Computed values

Formula	Space group	System	Theory	Remark	Result
cubic CPt$_{2}$Ta$_{4}$	Fd$\bar{3}$m, cubic	-	DFT-r2SCAN	-	colour CIELAB (L*) 78; colour CIELAB (a*) -3; colour CIELAB (b*) 8; colour CIELAB (C*) 8
monoclinic O$_{7}$Sb$_{2}$Zn$_{2}$	C2/c, monoclinic	-	DFT-PBEsol	-	transverse speed of sound in a polycrystal 2.069 km/s; elastic Debye temperature 284.9 K
rhombohedral InSnTe	R$\bar{3}$m, rhombohedral	holes	HSE06 + SOC	-	Seebeck coefficient at 300 K (doping 1e+18 per cm³) 286 μV/K; Seebeck coefficient at 300 K (doping 1e+19 per cm³) 144 μV/K; Seebeck coefficient at 300 K (doping 1e+20 per cm³) 59 μV/K
Ruddlesden–Popper Fe$_{2}$O$_{7}$SrTb$_{2}$	-	-	r2SCAN+U	-	mean Bader charge (Sr) 1.62 e; mean Bader charge (Tb) 2.17 e; mean Bader charge (Fe) 1.87 e; mean Bader charge (O) -1.39 e
a-La$_{0.9}$Al$_{0.1}$O$_{1.5}$/GaN gate stack	-	-	r2SCAN with hybrid band edges	a learned potential made the glass; this method failed a lab check: barrier for electrons	electron barrier 1.80 eV
tetragonal Al$_{2}$Rh$_{3}$Ta	P4/mmm, tetragonal	(103) surface plane	DFT-r2SCAN	-	surface energy 2.33 J/m2
orthorhombic Co$_{2}$ZnZr$_{2}$	Immm, orthorhombic	-	DFT-r2SCAN	metallic, and in good metals electrons carry most of the heat	bulk over shear modulus 2.91; longitudinal sound speed 5.18 km/s; transverse sound speed 2.51 km/s; mean sound speed 2.82 km/s; Debye temperature 335 K; minimum lattice thermal conductivity 0.90 W/(m K)
monoclinic AgBiBr$_{6}$Cs	C2, monoclinic	-	r2SCAN+rVV10	-	electron density of states mass 9.8 m_e; effective density of conduction states at 300 K 7.7e+20 per cm³; distance to the next conduction band of its spin 2.95 eV; hole mass 10 m_e; hole density of states mass 7.2 m_e; effective density of valence states at 300 K 4.9e+20 per cm³
rhombohedral CsLaSTe	R3m, rhombohedral	-	DFT-HSE06	-	calculated band gap 2.27 eV
trigonal CsRbSSe	P3m1, trigonal	-	r2SCAN+rVV10 shifted to the HSE06 gap	-	calculated onset above band gap 0.57 eV; onset of direct absorption at 10 per μm 3.91 eV; direct absorption at 589 nm 0.00 per μm; efficiency of an ideal solar cell 0.5 μm thick by direct absorption 5.5 %
tetragonal GaSc$_{5}$Zn$_{4}$	P4/mmm, tetragonal	-	DFT-r2SCAN	-	mean Bader basin volume (Sc) 12.3 Å³; mean Bader basin volume (Zn) 24.4 Å³; mean Bader basin volume (Ga) 25.9 Å³
tetragonal CaCuFSe	P4/nmm, tetragonal	-	AFQMC on the volume (with the RPA's size correction)	-	volume by AFQMC 16.50 Å³ per atom; correction by AFQMC to the volume 1.1 %; bulk modulus by AFQMC 60 GPa
monoclinic ordered Ba$_{0.2}$Ca$_{0.8}$Se	C2/m, monoclinic	-	r2SCAN+rVV10	-	elastic constant (C11) 85.1 GPa; elastic constant (C12) 36.1 GPa; elastic constant (C13) 29.3 GPa; elastic constant (C22) 89.9 GPa; elastic constant (C23) 22.9 GPa; elastic constant (C33) 95.7 GPa
tetragonal CuLa$_{2}$P$_{3}$Pd$_{4}$	P$\bar{4}$m2, tetragonal	-	DFT-r2SCAN	-	electrons per atom (filled shells, Cu 3d) 9.8; band centre from the Fermi level (filled shells, Cu 3d) -2.77 eV; electrons per atom (filled shells, P 3p) 3.7; band centre from the Fermi level (filled shells, P 3p) -3.92 eV
tetragonal B$_{2}$Rh$_{5}$Sc$_{2}$Zn	P4/mbm, tetragonal	-	DFT-r2SCAN	-	superconducting temperature at other mu star (0.10) 0.20 K; superconducting temperature at other mu star (0.16) 0.00 K
glassy 10.6BaO·42.3Bi$_{2}$O$_{3}$·47.1SiO$_{2}$	-	-	r2SCAN+rVV10	a learned potential made the glass; this method failed its lab check; its conductivities tend to be low	Allen-Feldman thermal conductivity (600 K) 0.510 W/(m K)
beta-MgO$_{4}$S	-	interstitial Mg (Mg$_{i}$), under the most favorable growth conditions for the defect	r2SCAN with HSE06 band edges	further charges may be stable	formation energy with Fermi level in mid gap 2.66 eV
orthorhombic Cu$_{4}$GaMn	Cmmm, orthorhombic	-	DFT-r2SCAN	-	permittivity at 633 nm (ε1) -8.1; permittivity at 633 nm (ε2) 14
orthorhombic Si$_{4}$Ti$_{5}$	Pnma, orthorhombic	-	DFT-r2SCAN	-	volume 15.1 Å³/atom
orthorhombic O$_{7}$SnTi$_{2}$Zn$_{2}$	Cmcm, orthorhombic	-	DFT-r2SCAN	has imaginary modes	most imaginary phonon frequency -28 cm-1; highest phonon frequency 839 cm-1; highest longitudinal phonon frequency at gamma 839 cm-1
tetragonal AgCu$_{2}$P$_{2}$	I4/mmm, tetragonal	-	the learned potential PET-MAD, at its own relaxed structure and not DFT's	-	volume in a learned potential, at its own relaxed structure 15.01 Å³ per atom; formation energy in a learned potential, at its own relaxed structures 0.066 eV per atom; energy above rivals in a learned potential, at its own relaxed structures 170 meV per atom
Sn$_{3}$W/a-SiO$_{2}$ interface	-	-	DFT-r2SCAN	a learned potential made the glass	effective work function 4.232 eV; work function of the parted electrode 4.267 eV; unrelaxed work of separation 0.035 J/m²
tetragonal Ag$_{2}$AlGaS$_{4}$	I$\bar{4}$, tetragonal	Mg atom occupying an Al lattice site (Mg$_{Al}$), under the most favorable growth conditions for the defect	r2SCAN with HSE06 band edges	further charges may be stable	formation energy with Fermi level at valence band top (charge -1) 1.53 eV
orthorhombic CoNi$_{2}$	Cmcm, orthorhombic	-	DFT-r2SCAN	-	bulk modulus 219 GPa